Calculated properties

* trigonal VSi3C4 (P3m1, #156): GFN1-xTB (tight binding) unit cell volume 177.7 Å³, number of formula units Z 2
* dmitryivanovite (monocalcium aluminate): r²SCAN unit cell volume (Z = 8) 698.9 Å³